- BaRaBr4 [P21/m]: r2SCAN+rVV10 net moment per formula unit 0.00 μB
- Fe9HfLa2 [R-3m]: r2SCAN net moment per formula unit 20.19 μB